We ran r²SCAN+rVV10 with HSE06 band edges on a film of trigonal Sc2C(0001) on orthorhombic ZnCl2(110), lattice match 3 (remark: this method failed a lab check: a barrier's change between two metals on one substrate) and found that its electron barrier is 0.291 eV and its hole barrier is 5.28 eV.
We ran r²SCAN+rVV10 with HSE06 band edges on a film of hexagonal VB2(10-11) on tetragonal CuAlS2(101) (remark: this method failed a lab check: a barrier's change between two metals on one substrate) and found that its electron barrier is 1.62 eV and its hole barrier is 1.51 eV.
When Pm-3m RuAl(110) on Pnma CaTiO3(100) is calculated with r²SCAN+rVV10 with HSE06 band edges (remark: this method failed a lab check: a barrier's change between two metals on one substrate), the electron barrier is 0.328 eV and the hole barrier is 3.60 eV.
When a film of body-centered cubic Mo(110) on hexagonal BeO(11-20) is calculated with r²SCAN+rVV10 with HSE06 band edges (remark: this method failed a lab check: a barrier's change between two metals on one substrate), the electron barrier is 4.89 eV and the hole barrier is 4.71 eV.